Within r²SCAN+DMFT at 600 K with a fixed double counting, GaFe (R-3m) is found to have a resistivity's change with a tenth of the assumed scattering rate of 0.00 %, a paramagnet's power factor at 600 K by DMFT of 0.2 μW/(cm K²) and an electrons' thermal conductivity at 600 K by DMFT of 7.53 W/(m K).

Within r²SCAN+DMFT at 600 K, rutile CrO2 (P42/mnm) (double counting: following, bands: r2scan, kelvin: 600) is found to have a resistivity's change with a tenth of the assumed scattering rate of 7 %, a paramagnet's power factor at 600 K by DMFT of 0.3 μW/(cm K²) and a paramagnet's electronic thermal conductivity at 600 K by DMFT of 3.0 W/(m K).